Simulation summary

Task: estimate the r²SCAN+U result for Cs3Mo3(PO4)(SO4)5 (space group P1).
Answer: theoretical band gap with spin-orbit coupling 1.08 eV

Task: estimate the r²SCAN result for CeNpSbN2 (space group I4mm).
Answer: theoretical band gap with spin-orbit coupling 0.00 eV